Simulation summary

| compound | space group | method | remark | result |
|---|---|---|---|---|
| NiPd3Si8 | Pm-3m | DFT-r2SCAN | - | density 5.462 g/cm³; mean distance to the nearest neighbour 2.396 Å; lattice constant a 5.680 Å; mean distance from Ni to its 8 nearest neighbours 2.364 Å; mean distance from Pd to its 8 nearest neighbours 2.493 Å |
| CaNi4B4 | P42/n | DFT-r2SCAN | - | density 5.66 g/cm³; energy above competing phases 50 meV/atom; cohesive energy 5.38 eV/atom; states at Fermi level 0.45 per eV per atom |
| BiZn2VO6 | Pnma, orthorhombic | DFT-r2SCAN | - | density 6.15 g/cm³; energy above competing phases 14 meV/atom; cohesive energy 4.60 eV/atom |
| Ta6FeBi2 | P-62m, hexagonal | DFT-r2SCAN | - | density 15.39 g/cm³; mean distance to the nearest neighbour 2.689 Å; lattice constant a 7.491 Å; lattice constant c 3.462 Å; mean distance from the Ta site to its first shell of neighbours 3.013 Å |
| GaAl3SeTe5 | Pm | r²SCAN+rVV10 | - | density 4.954 g/cm³; mean distance to the nearest neighbour 2.563 Å; lattice constant a 7.103 Å; lattice constant b 4.023 Å; lattice constant c 10.53 Å; β of the conventional cell 104.8 ° |
| yttrium pentaborate (YB5O9) | P21/c, monoclinic | DFT-r2SCAN | - | density 3.44 g/cm³; energy above competing phases -4 meV/atom; cohesive energy 6.87 eV/atom |
| tin ditelluride (SnTe2) | P-3m1, trigonal | r²SCAN+rVV10 | - | density 6.41 g/cm³; cohesive energy 2.97 eV/atom; states at Fermi level 0.322 per eV per atom |
| CaSn2As2 | R-3m, rhombohedral | r²SCAN+rVV10 | - | density 5.47 g/cm³; energy above competing phases -50 meV/atom; cohesive energy 3.68 eV/atom; states at Fermi level 0.06 per eV per atom |
| Sr7ZrN6 | Pbcn, orthorhombic | DFT-r2SCAN | - | density 4.60 g/cm³; energy above competing phases 28 meV/atom; cohesive energy 4.30 eV/atom |
| La8Zn7C8Bi | Cm, monoclinic | DFT-r2SCAN | - | density 6.21 g/cm³; energy above competing phases 48 meV/atom; cohesive energy 4.76 eV/atom; states at Fermi level 0.62 per eV per atom |
| amorphous Co0.73B0.2Zr0.07 | - | DFT-r2SCAN | a learned potential made the glass | density 8.167 g/cm³; formation energy -0.040 eV/atom |
| CoH6C4O6 | P21/c, monoclinic | r²SCAN+rVV10 | - | density 2.37 g/cm³; energy above competing phases 151 meV/atom; cohesive energy 4.77 eV/atom |